{"compound": "(104) AlNi4Y2Si3 surface", "space_group": "P-4m2", "system": "spin polarisation off", "method": "DFT (r2SCAN)", "surface energy [J/m2]": 1.88}
{"compound": "(010) PbGe2F6 surface", "space_group": "C2/m", "system": "6.9 Å thin film", "method": "DFT-PBEsol", "remark": "doubtful: the cells may differ in a second way, such as a distortion that only some of them made, so their differences needn't come from the stated change", "surface energy [J/m2]": 0.00}
{"compound": "(001) Nb3InO9 surface", "space_group": "P21", "method": "DFT-PBEsol", "surface energy [J/m2]": 0.88}
{"compound": "(111) NiFe surface", "space_group": "Fd-3m", "method": "DFT-PBEsol", "surface energy [J/m2]": 2.28}
{"compound": "K2NaCrH6", "space_group": "Fm-3m", "system": "(110) surface, 8.5 Å film", "method": "GAM", "remark": "doubtful: it includes the strain energy of another functional's geometry", "surface energy [J/m2]": 0.45}
{"compound": "SrAu2InAl", "space_group": "P4/nmm", "system": "(112) surface, ending in Al over Au", "method": "DFT (r2SCAN)", "surface energy [J/m2]": 0.77}
{"compound": "(210) olivine-type Ca2SiS4 surface", "method": "DFT (r2SCAN)", "surface energy [J/m2]": 0.65}
{"compound": "Li3BiS3", "space_group": "R-3", "system": "(11-23) surface", "method": "DFT (r2SCAN)", "surface energy [J/m2]": 0.34}
{"compound": "(11-20) GaHgSbTe surface", "space_group": "R3m", "system": "8.9 Å thin film", "method": "DFT-PBEsol", "surface energy [J/m2]": 0.31}
{"compound": "InSbSnS", "space_group": "R3m", "system": "(11-20) surface, 4.8 Å film", "method": "DFT (r2SCAN)", "surface energy [J/m2]": 0.29}
{"compound": "(100) Sn2AgMgSr surface", "space_group": "I-4m2", "system": "11.5 Å thin film", "method": "BEEF-vdW", "remark": "doubtful: it includes the strain energy of another functional's geometry", "surface energy [J/m2]": 0.74}
{"compound": "(114) IrGe2 surface", "space_group": "I41/acd", "method": "DFT (r2SCAN)", "surface energy [J/m2]": 1.13}
{"compound": "NbBr4", "space_group": "C2/m", "system": "(20-1) surface", "method": "r²SCAN+rVV10", "surface energy [J/m2]": 0.13}
{"compound": "YSc2S3", "space_group": "P-3m1", "system": "(10-10) surface, 12.9 Å film", "method": "r²SCAN+SOC", "remark": "doubtful: it includes the strain energy of another functional's geometry", "surface energy [J/m2]": 1.21}
{"compound": "(100) Cu2O surface", "space_group": "P43212", "system": "3.7 Å thin film", "method": "r²SCAN+D3(BJ)-ATM", "remark": "doubtful: a label or description may not fit the structure that was computed", "surface energy [J/m2]": 0.85}
{"compound": "Sr2SnO4", "space_group": "Cmce", "system": "(001) surface, ending in half a plane of O over O", "method": "DFT (r2SCAN)", "surface energy [J/m2]": 1.08}